DFT results

SevenNet-l3i5 (machine-learned potential) gives PdCu2Al3 in P4/mmm a modulus of rigidity (Hill average) of 14.01 GPa, an isotropic Young's modulus in the Voigt–Reuss–Hill (VRH) scheme of 40.48 GPa, a C11 of 122.1 GPa, a C12 of 121.2 GPa, a C13 of 123.2 GPa and a C33 of 131.8 GPa.
PET-OMAD-S (machine-learned potential) gives BAl6P6Sb in R3m a modulus of rigidity (Hill average) of 37.37 GPa, an isotropic Young's modulus in the Voigt–Reuss–Hill (VRH) scheme of 97.15 GPa, a C11 of 126.7 GPa, a C12 of 58.58 GPa, a C13 of 47.50 GPa and a C33 of 170.8 GPa.
PET-OMat-S+D3(BJ) (machine-learned potential) gives CdHg2Zn3Te6 in Pmm2 a modulus of rigidity (Hill average) of 16.27 GPa, an isotropic Young's modulus in the Voigt–Reuss–Hill (VRH) scheme of 43.40 GPa, a Voigt-Reuss-Hill Poisson ratio ν_VRH of 0.334, a longitudinal sound velocity vl (polycrystalline) of 3.168 km s⁻¹, an aggregate shear-wave velocity VS of 1.583 km s⁻¹ and a ΘD (elastic) of 167.5 K.
r²SCAN gives antiperovskite Sr3SnO in Pm-3m a modulus of rigidity (Hill average) of 39.42 GPa, an isotropic Young's modulus in the Voigt–Reuss–Hill (VRH) scheme of 93.11 GPa, a C11 of 96.14 GPa, a C12 of 24.93 GPa, a C44 of 42.19 GPa and a Voigt-Reuss-Hill Poisson ratio ν_VRH of 0.181.
PBEsol predicts that chalcopyrite AgTlSe2 in I-42d has a modulus of rigidity (Hill average) of 12.85 GPa, an isotropic Young's modulus in the Voigt–Reuss–Hill (VRH) scheme of 35.49 GPa, a C11 of 58.58 GPa, a C12 of 45.18 GPa, a C13 of 44.99 GPa and a C33 of 59.65 GPa.
MACE-MPA-0 (machine-learned potential) predicts that MgBi4O8 in P-1 has a modulus of rigidity (Hill average) of 34.82 GPa, an isotropic Young's modulus in the Voigt–Reuss–Hill (VRH) scheme of 90.81 GPa, a Voigt-Reuss-Hill Poisson ratio ν_VRH of 0.304, a longitudinal sound velocity vl (polycrystalline) of 3.943 km s⁻¹, an aggregate shear-wave velocity VS of 2.092 km s⁻¹ and a ΘD (elastic) of 277.0 K.
PET-OMat-S (machine-learned potential) predicts that Cd4SnSe5 in R-3m has a modulus of rigidity (Hill average) of 24.74 GPa, an isotropic Young's modulus in the Voigt–Reuss–Hill (VRH) scheme of 64.65 GPa, a C11 of 88.94 GPa, a C12 of 37.63 GPa, a C13 of 41.02 GPa and a C33 of 83.57 GPa.
PET-OMat-S (machine-learned potential) predicts that Pd2AuAl3 in P4/mmm has a modulus of rigidity (Hill average) of 34.10 GPa, an isotropic Young's modulus in the Voigt–Reuss–Hill (VRH) scheme of 94.56 GPa, a C11 of 161.1 GPa, a C12 of 127.3 GPa, a C13 of 128.9 GPa and a C33 of 159.0 GPa.
MACE-MPA-0 (machine-learned potential) gives LuScAs2O8 in I-4m2 a modulus of rigidity (Hill average) of 64.88 GPa, an isotropic Young's modulus in the Voigt–Reuss–Hill (VRH) scheme of 168.9 GPa, a C11 of 232.1 GPa, a C12 of 51.63 GPa, a C13 of 102.6 GPa and a C33 of 347.7 GPa.
PET-OMAD-S (machine-learned potential) predicts that La2YP2 in P4/mbm has a modulus of rigidity (Hill average) of 35.14 GPa, an isotropic Young's modulus in the Voigt–Reuss–Hill (VRH) scheme of 90.68 GPa, a C11 of 115.1 GPa, a C12 of 54.86 GPa, a C13 of 49.38 GPa and a C33 of 111.7 GPa.
In the lab, Si (Fd-3m) shows a shear modulus of 64.1 GPa, a Young's modulus of 170 GPa (single crystal, LSI chip), a Poisson's ratio of 0.23 (substrate), a microindentation hardness of 1150 kgf/mm², or 11.28 GPa, a longitudinal speed of sound of 9050 m/s (average value) and a transverse speed of sound of 5.32 km/s (298 K, quasi-isotropic). PBEsol gives open-framework Si (Si24) a modulus of rigidity (Hill average) of 46.48 GPa, an isotropic Young's modulus in the Voigt–Reuss–Hill (VRH) scheme of 117.2 GPa, a Voigt-Reuss-Hill Poisson ratio ν_VRH of 0.261, a calculated Vickers hardness (empirical relation) of 7.019 GPa, a longitudinal sound velocity vl (polycrystalline) of 8.147 km s⁻¹ and an aggregate shear-wave velocity VS of 4.636 km s⁻¹.
rev-vdW-DF2 gives Ca2Ag2STeF2 in P4mm a modulus of rigidity (Hill average) of 28.79 GPa, an isotropic Young's modulus in the Voigt–Reuss–Hill (VRH) scheme of 75.09 GPa, a C11 of 112.7 GPa, a C12 of 43.27 GPa and a C13 of 46.30 GPa.
PET-OMat-S (machine-learned potential) gives Hg3Zn3Se2S2Te2 in Cm a modulus of rigidity (Hill average) of 18.12 GPa, an isotropic Young's modulus in the Voigt–Reuss–Hill (VRH) scheme of 48.01 GPa, a frequency of the highest optical mode at Γ in the computed cell of 273.1 cm⁻¹, an enthalpy of mixing ΔH_mix from the Cm end members Hg3Zn3Se4Te2 and Hg3Zn3S4Te2 of -5.984 meV per atom, a Voigt-Reuss-Hill Poisson ratio ν_VRH of 0.325 and a longitudinal sound velocity vl (polycrystalline) of 3.317 km s⁻¹.
PET-MAD-S 1.6 (machine-learned potential) gives CsAsF4 in C2 a modulus of rigidity (Hill average) of 3.53 GPa, an isotropic Young's modulus in the Voigt–Reuss–Hill (VRH) scheme of 9.93 GPa, a Voigt-Reuss-Hill Poisson ratio ν_VRH of 0.407, a longitudinal sound velocity vl (polycrystalline) of 2.469 km s⁻¹, an aggregate shear-wave velocity VS of 0.978 km s⁻¹ and a ΘD (elastic) of 119.0 K.
SevenNet-l3i5 (machine-learned potential) predicts that In3As2S in P-3m1 has a modulus of rigidity (Hill average) of 19.02 GPa, an isotropic Young's modulus in the Voigt–Reuss–Hill (VRH) scheme of 51.11 GPa, a C11 of 77.48 GPa, a C12 of 46.10 GPa, a C13 of 40.84 GPa and a C33 of 79.59 GPa.
PBEsol gives Sr2CoGe in R3m (remark: doubtful: differences from other cells or methods may come from unequal k-meshes, smearings or other settings) a modulus of rigidity (Hill average) of 9.49 GPa, an isotropic Young's modulus in the Voigt–Reuss–Hill (VRH) scheme of 25.50 GPa, a C11 of 64.16 GPa, a C12 of 32.24 GPa, a C13 of 8.23 GPa and a C33 of 37.36 GPa.
rVV10 predicts that Mn3Te4 in R-3m has a modulus of rigidity (Hill average) of 15.58 GPa, an isotropic Young's modulus in the Voigt–Reuss–Hill (VRH) scheme of 40.40 GPa, a C11 of 66.43 GPa, a C12 of 21.32 GPa, a C13 of 19.66 GPa and a C33 of 48.09 GPa.
PET-OMat-S (machine-learned potential) predicts that Ga3PAsSb in Imm2 has a modulus of rigidity (Hill average) of 35.09 GPa, an isotropic Young's modulus in the Voigt–Reuss–Hill (VRH) scheme of 87.32 GPa, a Voigt-Reuss-Hill Poisson ratio ν_VRH of 0.244, a calculated Vickers hardness (empirical relation) of 5.298 GPa, a longitudinal sound velocity vl (polycrystalline) of 4.609 km s⁻¹ and an aggregate shear-wave velocity VS of 2.681 km s⁻¹.
PET-OMat-S (machine-learned potential) gives La2NiAu2 in C2/m a modulus of rigidity (Hill average) of 18.69 GPa, an isotropic Young's modulus in the Voigt–Reuss–Hill (VRH) scheme of 51.31 GPa, a Voigt-Reuss-Hill Poisson ratio ν_VRH of 0.373, a longitudinal sound velocity vl (polycrystalline) of 3.051 km s⁻¹, an aggregate shear-wave velocity VS of 1.374 km s⁻¹ and a ΘD (elastic) of 158.8 K.
PET-OMat-S (machine-learned potential) gives Sc2NbGaC in P4/mmm a modulus of rigidity (Hill average) of 78.74 GPa, an isotropic Young's modulus in the Voigt–Reuss–Hill (VRH) scheme of 193.8 GPa, a C11 of 224.9 GPa, a C12 of 39.40 GPa, a C13 of 61.74 GPa and a C33 of 324.9 GPa.
PET-OMat-S (machine-learned potential) predicts that Y4AgAuMg2 in P4/nmm (2/2 SL) has a modulus of rigidity (Hill average) of 22.73 GPa, an isotropic Young's modulus in the Voigt–Reuss–Hill (VRH) scheme of 59.83 GPa, a Voigt-Reuss-Hill Poisson ratio ν_VRH of 0.316, a longitudinal sound velocity vl (polycrystalline) of 3.807 km s⁻¹, an aggregate shear-wave velocity VS of 1.975 km s⁻¹ and a ΘD (elastic) of 224.3 K.
PET-MAD-S 1.6+D3(BJ) (machine-learned potential) gives InGaSb2 in I-42d a modulus of rigidity (Hill average) of 24.67 GPa, an isotropic Young's modulus in the Voigt–Reuss–Hill (VRH) scheme of 62.89 GPa, a C11 of 68.96 GPa, a C12 of 35.82 GPa, a C13 of 35.64 GPa and a C33 of 66.88 GPa.
PET-OMAD-S (machine-learned potential) predicts that SrAg2Ga in R-3m has a modulus of rigidity (Hill average) of 20.73 GPa, an isotropic Young's modulus in the Voigt–Reuss–Hill (VRH) scheme of 53.74 GPa, a Voigt-Reuss-Hill Poisson ratio ν_VRH of 0.296, a longitudinal sound velocity vl (polycrystalline) of 3.296 km s⁻¹, an aggregate shear-wave velocity VS of 1.773 km s⁻¹ and a ΘD (elastic) of 205.8 K.
PET-OMat-S (machine-learned potential) gives MoRu4Ge3 in I4/mmm a modulus of rigidity (Hill average) of 46.39 GPa, an isotropic Young's modulus in the Voigt–Reuss–Hill (VRH) scheme of 129.7 GPa, a C11 of 271.3 GPa, a C12 of 156.7 GPa, a C13 of 194.4 GPa and a C33 of 276.0 GPa.